First-principles data

## Co2Ga3IrZr3 (space group P-62m)
DFT-r2SCAN results
states at the Fermi level: 0.61 per eV per atom

## AgCuSn (space group F-43m)
DFT-r2SCAN results
states at the Fermi level: 0.34 per eV per atom

## CeAg2In (space group Fm-3m)
DFT-r2SCAN results
states at the Fermi level: 0.43 per eV per atom

## Ti3Mn5B2 (space group P4/mbm)
DFT-r2SCAN results
states at the Fermi level: 0.43 per eV per atom

## La3Co2Ga2 (space group Immm)
DFT-r2SCAN results
states at the Fermi level: 0.81 per eV per atom

## SrCuAu4In2 (space group R-3m)
DFT-r2SCAN results
states at the Fermi level: 0.34 per eV per atom

## CCrV (space group P2_1/c)
DFT-r2SCAN results
states at the Fermi level: 0.42 per eV per atom

## Mg4Pd7Au (space group P-1)
DFT-r2SCAN results
states at the Fermi level: 0.35 per eV per atom